DFT results

Q: What does HSE06 give for BeCd<sub>2</sub>ZnTe<sub>4</sub> in Cm, #8?
A: The cell volume V is 485.7 Å³ and the number of atoms in the cell is 16.

Task: estimate the r²SCAN result for ZrTiAl<sub>4</sub> in F-43m, #216.
Answer: cell volume V 402.0 Å³, number of formula units Z 4 and volume per atom 16.75 Å³

Task: estimate the r²SCAN result for Ca<sub>2</sub>PuRu<sub>2</sub> in C2/c, #15.
Answer: cell volume V (Z = 4) 467.6 Å³ and volume per atom 23.38 Å³

Task: estimate the BEEF-vdW result for Mg<sub>2</sub>Rh in I4/mcm, #140.
Answer: cell volume V 228.4 Å³, number of formula units Z 4 and volume per atom 19.03 Å³

Task: estimate the WC result for SrCuBi in P-6m2.
Answer: cell volume V 82.07 Å³ and number of atoms in the cell 3

Q: What does r²SCAN give for La<sub>2</sub>RuRh<sub>3</sub>As<sub>4</sub> in P-4m2, #115?
A: The cell volume V is 185.2 Å³ and the number of atoms in the cell is 10.

Task: estimate the r2SCAN+rVV10 result for Cu<sub>5</sub>GaO<sub>3</sub>S in Pca2<sub>1</sub>, #29.
Answer: cell volume V 544.8 Å³ and number of formula units Z 4

Q: What does r2SCANh give for InGa24Al7N32 in P1?
A: The cell volume V is 716.2 Å³, the number of atoms in the cell is 64 and the volume per atom is 11.19 Å³.

Q: What does rigid-ion Morse (force field) give for high cristobalite (SiO<sub>2</sub>)?
A: The cell volume V (24 atoms) is 408.3 Å³ and the volume per atom is 17.01 Å³.

Task: estimate the WC result for FeB<sub>2</sub> in P6/mmm, #191.
Answer: cell volume V 21.46 Å³, number of formula units Z 1 and volume per atom 7.152 Å³

Q: What does r²SCAN give for SnSb in P6<sub>3</sub>/mmc, #194?
A: The cell volume V (4 atoms) is 117.1 Å³ and the volume per atom is 29.28 Å³.

Q: What does r2SCAN+rVV10 give for Mg<sub>4</sub>CdS<sub>5</sub> in R3m, #160?
A: The cell volume V (hexagonal axes) is 690.3 Å³, the number of formula units Z is 3 and the volume per atom is 23.01 Å³.